Task: estimate the r²SCAN+U result for Ba2NpCmO6 (space group C2/m).
Answer: total magnetic moment 9 μB per formula unit and magnetization 0.62 T

Task: estimate the r²SCAN+rVV10 result for CmBr4 (space group P-1, #2).
Answer: total magnetic moment 0.00 μB per formula unit

Q: What does r²SCAN+rVV10 give for Cm2SBr4 (space group C2/c, #15)?
A: The total magnetic moment is 0.00 μB per formula unit.

Task: estimate the r²SCAN+rVV10 result for SrCmI4 (space group C2/c).
Answer: total magnetic moment 0.00 μB per formula unit